We ran r2SCAN+rVV10 on Cs2KNbTe4 [I-42m] and found that its unit cell volume (Z = 2) is 698.1 Å³ and its volume per atom is 43.63 Å³.

When Hg3TeI4 [P1] is calculated with HSE06, the unit cell volume is 342.4 Å³, the number of atoms in the cell is 8 and the volume per atom is 42.80 Å³.

When Sc3Cu [Pnma] is calculated with MACE-MPA-0 (machine-learned potential), the unit cell volume is 332.6 Å³ and the number of formula units Z is 4.

When PdNiAuSn [I-4m2] is calculated with rev-vdW-DF2, the unit cell volume is 127.1 Å³, the number of formula units Z is 2 and the volume per atom is 15.89 Å³.

When FeRh5Al6 [Immm] is calculated with r²SCAN, the unit cell volume is 309.8 Å³ and the number of formula units Z is 2.

We ran PBE on NbTiGe2 [Pmmm] and found that its unit cell volume is 66.53 Å³ and its number of formula units Z is 1.

When Co4GaAl3 [Pmmm] is calculated with PBEsol, the unit cell volume is 90.32 Å³ and the number of atoms in the cell is 8.

When Li2SnO3 [C2/m] is calculated with r2SCAN+rVV10, the unit cell volume (24 atoms) is 235.4 Å³.

We ran r2SCAN+rVV10 on Cs3As7 [P21] and found that its unit cell volume (20 atoms) is 739.6 Å³.

We ran r²SCAN on Zn4PdO5 [P42/mmc] and found that its unit cell volume (Z = 2) is 239.4 Å³.

When LaSbO4 [Cmmm] is calculated with PBEsol, the unit cell volume (12 atoms) is 177.9 Å³.

When CaAuCuGe2 [I-4m2] is calculated with r²SCAN, the unit cell volume is 188.5 Å³ and the number of formula units Z is 2.

When rock-salt CaSe [Fm-3m] is calculated with r²SCAN, the unit cell volume (8 atoms) is 209.9 Å³ and the volume per atom is 26.24 Å³.

We ran MS-B86bl on TaV2N3 [R32] and found that its unit cell volume (hexagonal axes) is 169.3 Å³, its number of formula units Z is 3 and its volume per atom is 9.403 Å³.

When Hf2TaSe4Te2 [C2/m] is calculated with r2SCAN+D3(BJ), the unit cell volume (18 atoms) is 471.9 Å³.

We ran HSE06 on CaWO4 [P2/c] and found that its unit cell volume is 155.3 Å³, its number of formula units Z is 2 and its volume per atom is 12.94 Å³.